First-principles data

## Zr8Mo (space group I4/mmm, #139)
LDA results
density of electronic states g(E) within roughly 0.2 eV on either side of the Fermi level: 1.508 states/eV per atom